Simulation summary

compound; space group; system; theory; remark; result
SrCa2Au2; Cmc2_1, #36; -; DFT (r2SCAN); -; "ħω_p (intraband, unscreened) 2.85 eV; minimum Drude plasma frequency over polarization directions 2.74 eV; −ε1/ε2 at 633 nm 1.1; solar absorptance at zero transmittance 34 %; daylight transmission at 10 nm thickness 49 %"
Ta4Nb3W; P4/mmm; -; r2SCAN+rVV10; doubtful: it includes the strain energy of another functional's geometry; enthalpy of formation -0.02 eV per atom
CaBiO3; R3, #146; -; DFT (r2SCAN); -; "powder SHG coefficient 10.5 pm/V; d_max for E(2ω) ∥ E(ω) 21.2 pm/V; Miller's delta 0.082 pm/V"
Y3Cu2Au; P4/mmm, #123; -; DFT (r2SCAN); -; "average Bader volume of Y 16.4 Å3; average Bader volume of Cu 25.1 Å3; average Bader volume of Au 30.0 Å3"
chalcopyrite CuAlS2; I-42d, #122; -; DFT (PBE); -; enthalpy of formation -0.82 eV per atom
YbGa4Ge2; I4cm, #108; -; DFT (r2SCAN); -; "mean net atomic charge of Yb from Bader analysis 1.36 e; mean net atomic charge of Ga from Bader analysis -0.16 e; mean net atomic charge of Ge from Bader analysis -0.36 e"
Ca2PtO4; Pbam, #55; p-type transport; HSE06 + SOC; -; "Seebeck coefficient at 900 K and a carrier concentration of 1e+18 cm⁻³ 781 μV/K; Seebeck coefficient at 900 K and a carrier concentration of 1e+19 cm⁻³ 583 μV/K; Seebeck coefficient at 900 K and a carrier concentration of 1e+20 cm⁻³ 385 μV/K; Seebeck coefficient at 900 K and a carrier concentration of 1e+21 cm⁻³ 190 μV/K"
TaV2C; P4/nmm; -; linear response in PBEsol; -; λ 0.51
Ti7Ga2; P-3m1, #164; -; DFT (r2SCAN); -; "mean net atomic charge of Ti from Bader analysis 0.47 e; mean net atomic charge of Ga from Bader analysis -1.65 e"
Li4Be3(PO4)3I; P-43n; -; DFT (r2SCAN); -; "main component Vzz of the EFG tensor at Li 0.081 ×10²¹ V/m²; η of the EFG at Li 0.00; Li quadrupolar coupling constant CQ (absolute value) 0.079 MHz; frequency of the uppermost Li NQR line 0.039 MHz; main component Vzz of the EFG tensor at Be -0.068 ×10²¹ V/m²; η of the EFG at Be 0.00"
PdCu2Au6; C2/m, #12; -; DFT (r2SCAN); -; B0 159 GPa
Li3AmAs2; P-3m1, #164; -; hybrid DFT (HSE06); -; calculated band gap 0.00 eV